monoclinic MnFeP2S6 (C2, monoclinic) by rev-vdW-DF2 -> volume of the unit cell (Z = 2) 379.7 Å³
GeTeSe (I212121) by r2SCAN+rVV10 -> volume of the unit cell (12 atoms) 368.9 Å³
Ca4HgO5 (I4/m) by LDA -> volume of the unit cell (20 atoms) 263.0 Å³
tetragonal Sr2TiTaO6 (P4/mmm, tetragonal) by LDA -> volume of the unit cell (Z = 1) 120.9 Å³
Hf3Sn (Cmcm) by r2SCAN -> volume of the unit cell (Z = 4) 343.5 Å³, volume per atom 21.47 Å³
HfZrTaTe6 (P3m1) by r2SCAN+D3(BJ) -> volume of the unit cell 264.3 Å³, number of formula units Z 1, volume per atom 29.37 Å³
Sc4Te3Se (Cmmm) by PBEsol -> volume of the unit cell 371.0 Å³, number of formula units Z 2, volume per atom 23.18 Å³
trigonal Ru3RhCo6 (P3m1, trigonal) by SevenNet-l3i5 (machine-learned potential) -> volume of the unit cell 124.8 Å³, number of formula units Z 1
monoclinic Sr2MgH4F2 (C2/m, monoclinic) by r2SCAN -> volume of the unit cell 262.4 Å³, number of formula units Z 2
rhombohedral InAlO3 (R3, rhombohedral) by PBE -> volume of the unit cell (hexagonal axes) 649.0 Å³, number of formula units Z 12, volume per atom 10.82 Å³
orthorhombic MoRuSi (Pnma, orthorhombic) by r2SCAN -> volume of the unit cell 167.2 Å³, number of formula units Z 4
monoclinic Ti8CuSn2 (C2/m, monoclinic) by r2SCAN -> volume of the unit cell (22 atoms) 383.7 Å³